Computed values

GeAs2O4F2 [P-1]
functional: PBE
conventional cell volume: 348.7 Å³
number of atoms in the cell: 18

MnAl2 [No. 123]
functional: PBEsol
conventional cell volume: 46.74 Å³
number of atoms in the cell: 3

ScIn2AlO6 [No. 8]
functional: LDA
conventional cell volume: 228.1 Å³
number of atoms in the cell: 20

Zn5Se4S [No. 160]
functional: r²SCAN+rVV10
conventional cell volume (hexagonal axes, 30 atoms): 653.7 Å³

Bi2InTe3Cl3 [No. 146]
functional: r²SCAN+rVV10
conventional cell volume (hexagonal axes): 872.9 Å³
number of formula units Z: 3

CsBe4Sb3 [P4/mmm]
functional: PBEsol
conventional cell volume: 181.2 Å³
number of atoms in the cell: 8
volume per atom: 22.65 Å³

Si5C3 [Pm]
functional: PBEsol
conventional cell volume: 92.23 Å³
number of formula units Z: 1

TiAu3 [No. 221]
functional: PBEsol
conventional cell volume: 67.92 Å³
number of atoms in the cell: 4
volume per atom: 16.98 Å³

Zr2W3N5 [No. 187]
functional: PET-MAD-S 1.6 (machine-learned potential)
conventional cell volume (Z = 1): 109.4 Å³

Be4TeS3 [P-43m]
functional: rSCAN
conventional cell volume (8 atoms): 130.6 Å³
volume per atom: 16.33 Å³

AgCu2PSe4 [P-42m]
functional: PBEsol
conventional cell volume: 219.7 Å³
number of atoms in the cell: 8

Ag2CdGeSe2Te2 [No. 5]
functional: BLYP
conventional cell volume: 519.1 Å³
number of formula units Z: 2

Zr2Be2Hg [No. 65]
functional: r2SCAN
conventional cell volume (Z = 2): 164.5 Å³

ferroelectric LiNbO3 [R3c]
functional: PET-MAD-S 1.6 (machine-learned potential)
conventional cell volume (hexagonal axes): 315.9 Å³
number of atoms in the cell: 30

2H-cuprous ferrite [No. 194]
functional: r²SCAN+U
conventional cell volume: 91.36 Å³
number of formula units Z: 2
volume per atom: 11.42 Å³

La2NiAu [No. 38]
functional: r2SCAN
conventional cell volume: 204.4 Å³
number of formula units Z: 2

Ca15CuS16 [I4/mmm]
functional: HSE06
conventional cell volume: 1454 Å³
number of formula units Z: 2
volume per atom: 22.72 Å³

Ru2CuAl3 [No. 156]
functional: WC
conventional cell volume (Z = 1): 83.38 Å³
volume per atom: 13.90 Å³

MnGeF6 [No. 2]
functional: PBEsol
conventional cell volume (Z = 1): 106.2 Å³

Pb4GeSTe4 [No. 107]
functional: r2SCAN
conventional cell volume (Z = 2): 658.1 Å³

HfV3CN2 [Imm2]
functional: PET-OMAD-S (machine-learned potential)
conventional cell volume: 146.8 Å³
number of atoms in the cell: 14

Ga2Al3N4As [No. 160]
functional: PET-OMAD-S (machine-learned potential)
conventional cell volume (hexagonal axes): 380.8 Å³
number of formula units Z: 3

B2 PdAl [No. 221]
functional: revPBE+D3
conventional cell volume: 27.46 Å³
number of atoms in the cell: 2

Sn2Se3 (tin sesquiselenide) [No. 166]
functional: LDA
conventional cell volume (hexagonal axes, 15 atoms): 366.9 Å³

rock-salt silver fluoride [No. 225]
functional: optB86b-vdW
conventional cell volume: 119.8 Å³
number of formula units Z: 4
volume per atom: 14.97 Å³

NaLaHfZrO6 [No. 216]
functional: SevenNet-0 (machine-learned potential)
conventional cell volume (Z = 4): 566.3 Å³

LaIr2In7 [No. 139]
functional: r2SCAN
conventional cell volume: 470.2 Å³
number of atoms in the cell: 20

Cu3Co2V2O10 [No. 164]
functional: r2SCAN
conventional cell volume (17 atoms): 291.7 Å³
volume per atom: 17.16 Å³

Cu3MoO6 [No. 205]
functional: r2SCAN
conventional cell volume (Z = 8): 928.8 Å³

NiMn3N4 [No. 221]
functional: r2SCAN
conventional cell volume: 71.52 Å³
number of atoms in the cell: 8

RuTe5 [No. 65]
functional: vdW-DF3-opt2
conventional cell volume (12 atoms): 338.2 Å³

Pd4Al3Ge [R3]
functional: r2SCAN
conventional cell volume (hexagonal axes, 24 atoms): 349.7 Å³
volume per atom: 14.57 Å³